r²SCANh predicts that β-potassium silyl (remark: the crystal is unstable) has a H2 release energy of 0.35 eV per molecule.
r²SCAN predicts that Rb2AlH5 in Pnma (remark: the crystal is unstable) has a H2 release energy of 0.94 eV per molecule.